DFT results

crystal	space group	system	functional	mean isomer shift δ with respect to CaSnO3 or SnO2 [mm/s]
tetragonal Sr2MgNi3Sn4	P-4m2	119Sn Mössbauer spectrum	r²SCAN	1.84